Calculations on KCaSiO$_{3}$(OH) (space group P2$_{1}$, no. 4) with r²SCAN yield a theoretical energy gap of 5.04 eV. With r²SCAN, we obtain for the Y-Rh-Au compound Y$_{3}$Rh$_{2}$Au (space group P4/mmm, no. 123) an unscreened Drude plasma energy of 5.24 eV, a lowest unscreened intraband plasma energy over electric-field directions of 5.18 eV, a lowest plasmon energy ħω_pl of 11.49 eV, a LSPR quality factor −ε′/ε″ (λ = 633 nm) of 0.66, a solar-weighted absorptance of an optically thick sample of 39 % and a light transmittance τ$_{v}$ of a 10 nm layer of 49 %. Calculations on a sheet of MoReSe4 (-0.5% uniaxial strain along a shortest lattice vector) with r²SCAN yield a resulting in-plane strain in the transverse direction of 0.090 %. Calculations on the Sc-Mg-Rh compound Sc$_{2}$MgRh$_{3}$ (space group P$\bar{3}$m1, no. 164) with r²SCAN yield an imaginary part of the interband dielectric function at 3 eV of 7.8 and an imaginary part of the interband dielectric function at 5 eV of 13. With LDA, we obtain for GaAl2P3 (space group P3m1) (at 2 GPa) a V/N of 19.7 A^3/atom. Calculations on Ga$_{3}$Al$_{2}$N$_{4}$P (space group R3m, no. 160) ((10$\bar{1}$0)-plane biaxial strain: -0.5%) with PET-OMAD-S (machine-learned potential) (remark: without LO-TO splitting) yield a highest-frequency Γ mode without LO–TO splitting of 746 cm⁻¹. With SevenNet-l3i5 (machine-learned potential), we obtain for FeZnSn2O6 (space group R3) a V/N of 12.0 A^3/atom. Calculations on the Y-Au-Al compound YAuAl (space group Pnma, no. 62) with r²SCAN yield a lightness in the CIE L*a*b* color space of 77, an a* of 3, a b* (CIELAB color) of 7 and a C* of 7. With GGA-PBEsol, we obtain for HfZrN$_{2}$Se (space group C2/m, no. 12) a formation enthalpy of -1.73 eV/atom. With r²SCAN, we obtain for BaLa2Si6 (space group P6/mmm) a ρλ along the worst axis of 24.9 ×10⁻¹⁶ Ω m². Calculations on C$_{12}$H$_{34}$Cl$_{2}$N$_{4}$O$_{2}$P$_{2}$Pt (space group P$\bar{1}$, no. 2) with r2SCAN+rVV10 yield an average Bader volume of Cl of 33.7 Å^3. Calculations on conduction electrons in thallium mercury tin selenide Tl$_{2}$HgSnSe$_{4}$ (space group I$\bar{4}$2m, no. 121) with HSE06 + spin-orbit coupling yield a peak τ-scaled power factor σS²/τ at 300 K of 10 ×10¹⁰ W/(m K² s), a peak τ-scaled power factor σS²/τ at 600 K of 31 ×10¹⁰ W/(m K² s) and a peak τ-scaled power factor σS²/τ at 900 K of 50 ×10¹⁰ W/(m K² s). Calculations on the sodium lutetium bromide Na$_{3}$LuBr$_{6}$ (space group R3, no. 146) with HSE yield a theoretical E$_{g}$ (direct) of 5.639 eV. Calculations on the strontium scandium rhodium oxide Sr$_{3}$ScRhO$_{6}$ (space group R$\bar{3}$c, no. 167) with r²SCAN yield a Sr root mean square displacement (1D RMSD) at 298 K of 0.073 Å, a Sc root mean square displacement (1D RMSD) at 298 K of 0.063 Å, a Rh root mean square displacement (1D RMSD) at 298 K of 0.054 Å and an O root mean square displacement (1D RMSD) at 298 K of 0.079 Å. Calculations on a NiSi(111)/cubic HfO$_{2}$(111) stack with r2SCAN+rVV10 yield a shortest distance across the interface of 1.69 Å and an interface dipole Δ of 0.502 eV. With r²SCAN, we obtain for Ba$_{3}$SrY$_{2}$Sb$_{2}$O$_{12}$ (space group R3, no. 146) (remark: without LO-TO splitting) a highest-frequency Γ mode without LO–TO splitting of 756 cm⁻¹. With Hartree-Fock, we obtain for Ca2SrCl6 (space group P-62m) a V/N of 26.5 A^3/atom. With r2SCAN + spin-orbit coupling, we obtain for conduction electrons in In$_{2}$P$_{2}$O$_{7}$ (space group P2$_{1}$/c, no. 14) a thermoelectric power (TEP) at 300 K with doping of 1e+18 per cubic centimetre of -558 uV/K, a thermoelectric power (TEP) at 300 K with doping of 1e+19 per cubic centimetre of -361 uV/K, a thermoelectric power (TEP) at 300 K with doping of 1e+20 per cubic centimetre of -175 uV/K and a thermoelectric power (TEP) at 300 K with doping of 1e+21 per cubic centimetre of -54 uV/K. With r²SCAN, we obtain for the Ca-In-Sn compound Ca$_{3}$In$_{2}$Sn (space group Cmmm, no. 65) a V/N of 28.3 A^3/atom. With r²SCAN, we obtain for the (001) surface of Sc2GeSe (space group I41/amd) an E$_{surf}$ of 0.75 J m⁻². With r2SCAN with HSE06 band edges, we obtain for a v$_{\mathrm{Sr}}$ center in strontium copper scandium sulfide SrCuScS$_{3}$ (space group Cmcm, no. 63) (growth conditions giving the lowest defect formation energy) (remark: further charges may be stable) an E$_{f}$(q = -1, E$_{F}$ = E$_{VBM}$) of 1.66 eV and an E$_{f}$(q = -2, E$_{F}$ = E$_{VBM}$) of 1.93 eV. Calculations on the Y-Cu-Au-Ga compound Y$_{2}$CuAu$_{3}$Ga$_{4}$ (space group P$\bar{4}$m2, no. 115) with r²SCAN yield a formation enthalpy of -0.63 eV/atom. With r²SCAN, we obtain for LiPtGa2 (space group Fm-3m) an optical reflectivity R at 450 nm of 43 %, an optical reflectivity R at 550 nm of 46 %, an optical reflectivity R at 633 nm of 58 % and an optical reflectivity R at 650 nm of 60 %. Calculations on a hexagonal CuAlO$_{2}$(10$\bar{1}$0)/InP(100) stack with r2SCAN+rVV10 yield a shortest distance across the interface of 1.67 Å.